Calculated properties

At the r2SCAN level, Nb3N4 in C2/m, monoclinic shows a heat of formation of -1.1 eV/atom. According to PET-OMat-S (machine-learned potential), Mo2Ti2C3 in R-3m, rhombohedral (remark: without LO-TO splitting) has a highest optical phonon frequency at Γ of 643 cm⁻¹. At the r2SCAN level, GaPt2Sc3 in P4/mmm, tetragonal shows an unscreened plasma frequency of 4.88 eV, a Fermi velocity vF (rms) of 6.03 ×10⁵ m/s, a ρλ of 13.3 ×10⁻¹⁶ Ω m², a plasma frequency along the direction where it is lowest of 3.48 eV, a plasma frequency along the direction where it is highest of 5.45 eV and a ρ × λ (best axis) of 10.8 ×10⁻¹⁶ Ω m². According to HSE06, Am2LaN3 in C2/m, monoclinic has a computed bandgap of 0.0 eV. According to r2SCAN, GaIrNi14 in Amm2, orthorhombic has a minimum Ni–Ni interatomic distance of 2.45 Å and a shortest Ir–Ga bond length of 2.49 Å. According to r2SCAN, Al5Ag3 in C2/m, monoclinic has an energy width ΔE of the hyperbolic window of 0.00 eV and an average interband contribution to Im(ε) in the 800–2500 nm range of 71. At the r2SCAN level, Be6S5O in P31m, trigonal (+1.6% biaxial strain in the (0001) plane) shows an εs of 8. According to HSE06, RuLiF4 in P21/c, monoclinic has a largest sphere-integrated Ru moment magnitude of 0.64 μ_B. According to r²SCAN+U, NiNa6Cl8 in Fm-3m, cubic has an E_above_hull of 6 meV per atom and a density of 2.33 g/cm³. According to r²SCAN with HSE06 band edges, GaAs(100) with a NbN overlayer (remark: this method failed a lab check: a barrier's change between two contacts on one III–V crystal; this method failed a lab check: a barrier's change between two nitrides or other such compounds on Si or Ge) has an electron injection barrier of 0.944 eV and a hole injection barrier of 0.281 eV. In experiments on NbN on GaAs, the Schottky barrier for electrons is 0.73 eV (n-type, after 800 C 10 s anneal, I-V). According to HSE06 with spin-orbit coupling where it matters, averaged at 300 K, over all directions, Al2Cu2TeSe3 in C2, monoclinic has an avg. mh* at the HSE06 level of 0.73 m₀. At the r2SCAN level, Ag5PdBa6 in Cmmm, orthorhombic shows a heat of formation of -0.3 eV/atom. According to r2SCAN, Co3V in Pm-3m, cubic (at 300 K) has a 50% quantile of the κL-weighted phonon frequency distribution of 173 cm⁻¹ and a 90% quantile of the κL-weighted phonon frequency distribution of 225 cm⁻¹. According to HSE06 + SOC, conduction-band electrons in In4BiAgS8 in R3m, rhombohedral has a Seebeck coefficient (1e+18 cm⁻³ doping, 300 K) of -284 μV K⁻¹, a Seebeck coefficient (1e+19 cm⁻³ doping, 300 K) of -113 μV K⁻¹ and a Seebeck coefficient (1e+20 cm⁻³ doping, 300 K) of -28 μV K⁻¹. At the r2SCAN level, ZrGe2 (zirconium digermanide) in Cmcm, orthorhombic (at 600 K) shows a median group velocity vg of the heat carriers in the direction of maximum thermal conductivity of 1.9 km/s and a median phonon lifetime (heat-carrying modes, κ_max direction) of 4.3 ps. According to HSE06, MgLaIrGe2 in I-4m2 (+3.6% uniaxial strain along [001]) has a density of states N(E) averaged over approximately EF ± 0.2 eV of 0.319 states/eV per atom, a strain energy of 11.63 meV per atom and a stress along the uniaxial loading direction (positive for tension) of 5.133 GPa.